DFT-r2SCAN gives Ca3AgIn12 (P4/mmm) a hyperbolic bandwidth of 0.00 eV and an interband ε2 averaged over 800–2500 nm of 67.